Pb3GeO8 in Immm by hybrid HSE06, quasi-harmonic to first order, at constant pressure, with the electrons' part, if any → specific heat at constant pressure at 300 K calculated with HSE06 236 J/(mol K)
cubic AlCrVTi in F-43m by hybrid HSE06, quasi-harmonic to first order, at constant pressure, with the electrons' part, if any → specific heat at constant pressure at 300 K calculated with HSE06 90.4 J/(mol K)